- V3PtRh4 (space group Amm2, orthorhombic): PBEsol calculated band gap 0.00 eV
- CaAu4Sn5 (space group Immm): r2SCAN width of hyperbolic range 0.00 eV, mean interband ε2 from 800 to 2500 nm 42
- EuY3V4O16 (space group C222, orthorhombic): r2SCAN energy of formation -3.21 eV per atom
- ZrTeSe4 (space group P2/m, monoclinic): HSE06 calculated layer band gap 1.43 eV
- HgBe3O4 (space group Pca2_1, orthorhombic): r2SCAN+rVV10 energy of formation -2.29 eV per atom
- Ga2RuO5 (space group P2/m, monoclinic): r2SCAN largest atomic moment 0.80 μB, magnetisation 0.00 T, size of the spin polarisation at Fermi level 23 %
- MgCd3Se4 (space group P-43m, cubic): r2SCAN r2SCAN gap without the coupling 1.61 eV
- C10H8Cl2F2N2Pt (space group P-1): PET-OMAD-S+D3(BJ) (machine-learned potential) lowest optical phonon at the zone centre (negative if imaginary) 64.04 cm⁻¹
- (010) Sn5S6 surface (space group C2/m, monoclinic), 11.2 Å thin film: HSE06 calculated band gap 1.16 eV
- Hf5TiC2N4 (space group C2/m, monoclinic), zirconium substitutional on hafnium (site 2 of 3), dopant: Zr, 20%: r2SCAN lattice constant a 16.56 Å, lattice constant b 3.196 Å, lattice constant c 5.564 Å, mean distance from the doped site to its 6 nearest neighbours 2.305 Å, change in volume per atom 0.793 %
- Mg2LaInSi (space group I4mm, tetragonal): optB88-vdW energy of formation -0.40 eV per atom
- La3GaSi2 (space group Pnma, orthorhombic): r2SCAN net moment 0.00 μB per atom
- Ca5Pd4Au (space group P4/mmm): r2SCAN volume 21.9 Å³ per atom
- Na2SrCeO4 (space group P2/m): r2SCAN volume 15.2 Å³ per atom
- LiH2Cl (space group Amm2, orthorhombic): r2SCAN+rVV10 mean Bader basin volume (Li) 3.7 Å³, mean Bader basin volume (H) 9.3 Å³, mean Bader basin volume (Cl) 39.7 Å³
- FeCoAl3 (space group P4mm, tetragonal): r2SCAN volume 12.1 Å³ per atom
- Mg3Zr4Si2 (space group Amm2, orthorhombic): r2SCAN shear modulus 45 GPa, Young's modulus 114 GPa
- K3CdH5 (space group I4/mcm, tetragonal): HSE06 calculated least direct gap 4.61 eV, calculated band gap with spin-orbit coupling 4.57 eV
- Lu5Si3O (space group I4/mcm, tetragonal): r2SCAN magnetisation 0.062 T, spin polarisation at Fermi level 71 %
- Pd7CuSb2 (space group I4/mmm, tetragonal): r2SCAN interband ε2 (3 eV) 12, interband ε2 (5 eV) 5.1
- CsSm2CuSe4 (space group Cmcm, orthorhombic), T = 300 K: r2SCAN+rVV10 median free path (heat carriers) 35 nm, median speed (heat carriers) 1.8 km/s, median lifetime (heat carriers) 17 ps
- CaPdZn (space group Pnma, orthorhombic): r2SCAN quadrupole coupling size (Pd) 79.6 MHz, highest NQR line (Pd) 22.3 MHz, field gradient Vzz (Zn) 2.66 ×10²¹ V/m², field gradient's asymmetry (Zn) 0.58, quadrupole coupling size (Zn) 7.84 MHz, highest NQR line (Zn) 2.22 MHz
- HfOI2 (space group R3m, rhombohedral): r2SCAN+rVV10 onset of strong absorption (10 per μm) 2.994 eV, reflectance at 589 nm 23.32 %, refractive index at 589 nm 2.863, extinction coefficient at 589 nm 0.115, refractive index at 193 nm 2.121, extinction coefficient at 193 nm 1.301
- Ag2Pd3O9 (space group Cmmm, orthorhombic), gap: HSE06, wavelength: 365, period: 100, width: 30, height: 150: r2SCAN, with independent particles film's refractive index n at 365 nm 2.55, film's extinction coefficient k at 365 nm 2.10